Simulation summary

Calculations on cubic N16 Sc15 Zn1 (#229) (start: r²SCAN) with G₀W₀@r2SCAN yield a G0W0 quasiparticle weight at the Fermi level (r2SCAN starting point) of 0.66, a reduction in band dispersion at EF by G₀W₀ corrections to r²SCAN of -2 % and a width of the occupied bands in r²SCAN-based single-shot GW of 5.43 eV.